DFT results

We ran revTPSS on GeSi15 (No. 38) (+0.5% (010) biaxial strain) (remark: doubtful) and found that its electron effective mass is 0.26 m_e.
When MgGeP2 (No. 122) is calculated with r²SCAN with independent particles and r²SCAN's gap, the electronic permittivity by independent particles is 8.86 and the spread of the onset of absorption between polarisations is 0.16 eV.
When In4Au3La (No. 123) is calculated with DFT (r2SCAN), the magnetic moment is 0.00 μB/atom.
When LiBaAs (P-6m2) (at 1.5 GPa) is calculated with DFT (r2SCAN), the electron effective mass is 0.20 m_e.
We ran DFT (PBE) on AlLuO3 (No. 63) and found that its density is 8.21 g/cm³, its energy above competing phases is 117 meV/atom and its cohesive energy is 6.56 eV/atom. In the lab, AlLuO3 (perovskite, Pnma) shows a density of 8.34 g/cm³ (single crystal).
When goethite (FeO(OH)) (Pnma) (transition: Néel) is calculated with r²SCAN+U fit to orders, Monte Carlo, the Néel temperature by the fit to orders is 364 K. Measurements on it find a Néel temperature of 393.3 K (α).
We ran PBE+D3(BJ) on a 2D sheet of ZrHf2S6 (No. 148) (number of layers: 2) and found that its cleavage energy is 0.42 J/m2.
We ran r²SCAN+U on PtCo2O5 (No. 15) and found that its density is 7.80 g/cm³ and its energy above competing phases is 86 meV/atom.
We ran G0W0@r²SCAN on AlScMgO4 (No. 160) and found that its least direct gap by G0W0 from r2SCAN is 7.13 eV and its excess of the least direct gap over the band gap by G0W0 from r2SCAN is 0.04 eV.
When AlInTl2Se4 (No. 121) is calculated with hybrid DFT (HSE06), the calculated band gap is 1.12 eV.
When InLiSe2 (No. 166) is calculated with DFT (PBEsol) (remark: without LO-TO splitting), the highest zone-center phonon is 270 cm-1.
When a 2D sheet of Bi2SSeTe (No. 160) (layer count 1) is calculated with PBE+D3(BJ), the cleavage energy is 0.40 J/m2.